Simulation summary

CdGa2O4 [P-42m] was studied in DFT (PBEsol), where its cell volume equals 98.06 Å³ and its number of atoms in the cell equals 7.
C4NbTa3 [Pm-3m, #221] was studied in DFT (PBE), where its cell volume equals 89.85 Å³ and its number of formula units Z equals 1.
CaAg2WS4 [Imma] was studied in r2SCAN meta-GGA, where its cell volume equals 714.9 Å³ and its number of atoms in the cell equals 32.
BiGaMg2O6 [R3, #146] was studied in mBEEF (remark: doubtful: the cell isn't fully relaxed), where its cell volume (hexagonal axes) equals 329.5 Å³ and its number of formula units Z equals 3.